{"formula": "titanium manganese oxide (Ti3MnO8)", "sg": "Cm, monoclinic", "xc": "r2SCAN+rVV10", "cell volume [Å³]": 276.1, "number of formula units Z": 2}
{"formula": "vanadium germanide (V5Ge)", "sg": "Cmmm, orthorhombic", "xc": "HSE06", "cell volume [Å³]": 157.6, "number of formula units Z": 2, "volume per atom [Å³]": 13.13}
{"formula": "Fe3Al2Si4", "sg": "Cmcm", "xc": "HSE06", "cell volume [Å³]": 432.0, "number of atoms in the cell": 36}
{"formula": "Mg2GeO4", "sg": "Pnma, orthorhombic", "xc": "r2SCAN+rVV10", "cell volume [Å³]": 301.8, "number of formula units Z": 4}